compound  space group  method  result
Ba5In2As6  Pbam  r²SCAN+rVV10  ⟨V$_{Bader}$⟩(Ba) 28.1 Å^3; ⟨V$_{Bader}$⟩(In) 24.6 Å^3; ⟨V$_{Bader}$⟩(As) 37.8 Å^3
BaAuZn intermetallic  No. 12  r2SCAN  ⟨V$_{Bader}$⟩(Ba) 28.6 Å^3; ⟨V$_{Bader}$⟩(Au) 30.9 Å^3; ⟨V$_{Bader}$⟩(Zn) 22.8 Å^3